{"formula": "Cr2NCl3", "sg": "P21/m", "xc": "r²SCAN+U fit to orders", "magnon bandwidth W from a fit to the energies of magnetic configurations [meV]": 161, "Weiss constant from a fit to ordered spin states [K]": -496, "spin-wave velocity vsw from exchange constants fitted to different magnetic orders [km s⁻¹]": 33.7, "Néel temperature in the mean-field approximation from a fit to the energies of magnetic configurations [K]": 878}
{"formula": "Bi2HfO4F2", "sg": "I4/mmm", "xc": "hybrid DFT (HSE06)", "calculated electronic band gap [eV]": 4.06}